DFT results

Q: What does r2SCAN+rVV10 give for Cd$_{14}$Na$_{3}$RhTe$_{16}$ (C2)?
A: The net magnetic moment is 0.00 μB/formula unit.

Task: estimate the TM result for tetragonal BFe$_{2}$ (I4/mcm).
Answer: total magnetic moment 3.92 μB per formula unit

Task: estimate the PBE+U result for Eu$_{2}$Mg$_{2}$P$_{6}$Sr$_{3}$ (Pbam) (remark: another spin order may be lower).
Answer: magnetic moment per formula unit 13.04 μB

Task: estimate the r²SCAN result for Be$_{4}$MgS$_{5}$ (I$\bar{4}$).
Answer: magnetic moment per formula unit 0.00 μB

Q: What does r2SCAN+D3 give for C15 GdPt$_{2}$?
A: The magnetic moment is 7.13 μB per formula unit.

Task: estimate the GGA-PBE result for BiCaCu (P6$_{3}$/mmc).
Answer: magnetic moment 0.00 μB/formula unit

Q: What does r2SCAN+U give for Ba$_{3}$LaO$_{9}$Pu$_{2}$ (P3m1)?
A: The net magnetic moment is 0.00 μB per formula unit.

Q: What does rev-vdW-DF2 give for Ag$_{3}$Ba$_{2}$Br$_{2}$O$_{4}$ (I4/mmm)?
A: The net magnetic moment is 0.00 μB per formula unit.

Task: estimate the r²SCAN result for O$_{5}$RhSc$_{2}$ (C2/c).
Answer: net moment per formula unit 0.00 μB

Q: What does r²SCAN give for Hf3FeCo8 (R3m)?
A: The total magnetic moment is 12.88 μB per formula unit.

Task: estimate the r²SCAN result for GdGa3 (P63/mmc).
Answer: net magnetic moment 0.00 μB per formula unit

Q: What does HSE06 give for AgCrPd$_{2}$ (P4/mmm) (remark: other calculations of this phase find no net moment)?
A: The net magnetic moment is 3.92 μB per formula unit.

Q: What does r²SCAN give for BaGa$_{3}$Ni$_{5}$ (P$\bar{6}$m2)?
A: The net magnetic moment per f.u. is 0.00 μ_B.

Task: estimate the r²SCAN result for CuO$_{6}$RhV (P$\bar{4}$2$_{1}$m).
Answer: total magnetic moment 0.00 μB per formula unit

Q: What does LDA give for AgCo$_{2}$Pd (P2/m) (remark: another spin order may be lower)?
A: The net magnetic moment is 3.70 μB/formula unit.

Task: estimate the r²SCAN result for Ca7Sn16NbO32 (Cm) (remark: the magnetic order is undecided).
Answer: total spin moment 3.00 μB per formula unit

Q: What does r2SCAN+rVV10 give for Ni$_{3}$RuSb$_{3}$ (P6$_{3}$/mmc)?
A: The net moment per formula unit is 0.00 μB.

Task: estimate the r2SCAN+D3 result for AlNi$_{2}$Zr (Fm$\bar{3}$m).
Answer: total magnetic moment 0.00 μB/formula unit

Q: What does r2SCAN+U give for Rb2CrCl2F4 (I4/mmm)?
A: The total spin moment is 0.00 μB per formula unit.

Task: estimate the r²SCAN result for Ba3Tb2O4(O2)2 (Cmce) (remark: 4f moments left out).
Answer: total spin moment 0.00 μB/formula unit

Task: estimate the r2SCAN+rVV10 result for GeN$_{3}$NaSi (P2$_{1}$).
Answer: total spin moment per formula unit 0.00 μB

Q: What does r²SCAN give for C$_{3}$GaNb$_{4}$ (P6$_{3}$/mmc)?
A: The net moment per formula unit is 0.00 μB.

Q: What does r2SCAN0 give for jamesonite (FePb$_{4}$S$_{14}$Sb$_{6}$) (remark: in its own antiferromagnetic order)?
A: The net magnetic moment is 0.00 μB/formula unit.

Q: What does optB86b-vdW give for AlCoU (P$\bar{6}$2m)?
A: The total spin moment is 0.97 μB/formula unit.